## MnFe2Si (Fm-3m), Be substituting for Mn, 1 in 8
SOGGA11 results
density of states within about 0.4 eV of the Fermi level: 0.831 states/eV per atom
spin polarisation near the Fermi level: 70.07 %
net spin moment of the cell: 19 μB
largest spin moment on one atom: 2.502 μB

## Nb3Mo3AgAl (R3), Re on the Mo site, Re doping level: 16.7%
rSCAN results
density of states within about 0.4 eV of the Fermi level: 0.916 states/eV per atom

## Sc3Co2Al4 (P-6)
DFT-LDA results
density of states within about 0.4 eV of the Fermi level: 0.610 states/eV per atom
spin polarisation near the Fermi level: -8.88 %
largest spin moment on one atom: 0.493 μB

## RuPt2Ni2Al5 (P4mm), neutral Pt vacancy (next to 8 Al, 1 Ni, 4 Pt and 1 Ru), calculated in a cell of 40 atoms
r2SCAN+rVV10 results
density of states within about 0.4 eV of the Fermi level: 0.394 states/eV per atom

## Ti3V3MoNi (R-3)
r2SCAN meta-GGA results
density of states within about 0.4 eV of the Fermi level: 1.140 states/eV per atom

## Co5Pt2Pd (R3m), spin-polarized, FM
r2SCAN meta-GGA results
density of states within about 0.4 eV of the Fermi level: 0.877 states/eV per atom
spin polarisation near the Fermi level: -66.65 %
largest spin moment on one atom: 2.056 μB

## Ti3V2Al (Cmmm)
r2SCAN+D3(BJ) results
density of states within about 0.4 eV of the Fermi level: 1.374 states/eV per atom

## Co2PtCu8 (C2/m)
DFT-LDA results
density of states within about 0.4 eV of the Fermi level: 0.718 states/eV per atom
spin polarisation near the Fermi level: -52.21 %
largest spin moment on one atom: 1.537 μB

## D022 TaPd3 (I4/mmm), Re on the Pd site (site 2 of 2), Re doping level: 6.67%
HSE06 hybrid DFT results
density of states within about 0.4 eV of the Fermi level: 0.367 states/eV per atom

## PtPdAg14 (Amm2)
rMS-RPBEl results
density of states within about 0.4 eV of the Fermi level: 0.318 states/eV per atom

## Mg2LaAg (F-43m)
HISS results
density of states within about 0.4 eV of the Fermi level: 0.513 states/eV per atom

## ZrNb3Se8 (R-3m), (0001)-plane biaxial strain: +2.4%
GFN1-xTB (tight binding) results
remark: doubtful: it relaxed to a cell whose proportions differ from the given one's by over 8%
density of states within about 0.4 eV of the Fermi level: 1.165 states/eV per atom
energy relative to the unstrained cell: 5.706 meV/atom
mean in-plane stress, positive in tension: 1.549 GPa

## Sn2GeTe4 (P-1)
HSE06 hybrid DFT results
density of states within about 0.4 eV of the Fermi level: 0.327 states/eV per atom

## L10 CoPt (P4/mmm), Rh substituting for Pt, 1 in 16
r2SCAN meta-GGA results
density of states within about 0.4 eV of the Fermi level: 0.849 states/eV per atom
spin polarisation near the Fermi level: -63.68 %
net spin moment of the cell: 38.72 μB
largest spin moment on one atom: 2.121 μB

## AuSnBi (P-43m), keeping the AgSnBi lattice
TM results
remark: doubtful
density of states within about 0.4 eV of the Fermi level: 0.504 states/eV per atom

## hexagonal zirconium(II) oxide, Li on the Zr site (3-fold site), substitution level 1/18
r2SCAN meta-GGA results
density of states within about 0.4 eV of the Fermi level: 0.237 states/eV per atom